First-principles data

Cd(CH4N2S)2(SCN)2·2H2O (P-1, no. 2), N vacancy (VN), 2i site at (0.31, 0.15, 0.08), in equilibrium with the host's decomposition products / r²SCAN+rVV10 with HSE06 band edges / ΔHf (EF = E_VBM + Eg/2): 1.99 eV
Fe2SiO4 (C2/m) / r2SCAN meta-GGA / E_form: -1.7 eV per atom; vs lab value: Fe2SiO4 (Pnma): formation enthalpy -1479.4 kJ/mol (298.15 K)
Cu2EuBaSe2F2 (P4mm, no. 99), (001)-plane biaxial strain: +2%, cell clamped out of plane / DFT (PBEsol) / avg. NN distance rNN: 2.518 Å / minimum distance from F to its nearest neighbors: 2.493 Å / first-shell F bond distance (max.): 2.931 Å
PaScBa2O6 (Fm-3m, no. 225) / r2SCAN meta-GGA / density-of-states mass of conduction electrons: 43 m_e / electron effective density of states (Nc) at room temperature: 7.1e+21 cm^-3 / CB1–CB2 separation: 0.44 eV / hole effective mass mh*: 1.3 m_e / hole DOS effective mass: 13 m_e / Nv at room temperature: 1.1e+21 cm^-3
Ag17Cu23 (P1, no. 1), (01-1)-oriented surface / RPBE / surface energy per unit area: 0.8 J/m2
film of zinc-blende zinc telluride (111)A on rhombohedral bismuth telluride (0001), fit 2 / r²SCAN+rVV10 / ideal work of separation: 0.358 J/m2 / shortest nearest-neighbor distance across the interface: 2.96 Å / interfacial dipole shift: 0.373 eV
Ir2CoSc4 (R-3m, no. 166) / r2SCAN meta-GGA / bulk modulus: 117 GPa
CsGa3 (I-4m2) / r2SCAN meta-GGA / shear modulus μ: 30.8 GPa / Young's modulus (Y): 71.7 GPa / lateral contraction ratio ν: 0.16 / density ρ: 5.46 g/cm3 / bulk modulus: 35.6 GPa / universal anisotropy: 0.42
tin(IV) pyrophosphate (P-1, no. 2), for T = 300 K / r2SCAN meta-GGA / phononic part of the thermal conductivity for heat flow along the crystallographic a axis: 4.2 W m-1 K-1 / b-axis lattice thermal conductivity: 3.7 W m-1 K-1 / κL along c: 3.2 W m-1 K-1
Al4Ba (I4/mmm, no. 139) / DFT (PBEsol) / E_form: -0.2 eV per atom; vs lab value: formation enthalpy -28 kcal/mol (298 K)
a-B0.8Ca0.2O1.4/4H-SiC gate stack / r²SCAN with hybrid band edges (remark: a learned potential made the glass; this method failed a lab check: barrier for electrons) / electron barrier from 4H-SiC into B0.8Ca0.2O1.4: 2.828 eV
Cu2Pt5Mn (I4/mmm, no. 139) / r2SCAN meta-GGA / abs(CQ) for Cu: 2.53 MHz / highest nuclear quadrupole resonance frequency of copper: 1.26 MHz